Simulation summary

Compound, Symmetry, Method, Result
H₃LuO₃, "P6₃, hexagonal", GGA-PBE, cell volume V 119.7 Å³; number of atoms in the cell 14
GeSiTi, "Cmcm, orthorhombic", r²SCAN, cell volume V 182.9 Å³; number of formula units Z 4
defect stannite zinc indium selenide, -, r²SCAN, unit cell volume (Z = 2) 385.9 Å³
F₅In₂OW, "I4mm, tetragonal", GGA-PBEsol, volume of the unit cell 328.2 Å³; number of atoms in the cell 18; volume per atom 18.23 Å³
Cu₃Ge₄O₁₂Sr, "Im3̄, cubic", r²SCAN+U, volume of the unit cell (40 atoms) 383.2 Å³
AlCa₂Cu₃Si₄, "P4̄m2, tetragonal", r²SCAN, volume of the unit cell (Z = 1) 164.7 Å³
C3H3BrO2, Cmc21, r²SCAN+D3(BJ), volume of the unit cell 417.5 Å³; number of formula units Z 4; volume per atom 11.60 Å³
Al3SbP2As2, Fmm2, GGA-PBE, unit cell volume 776.4 Å³; number of formula units Z 4; volume per atom 24.26 Å³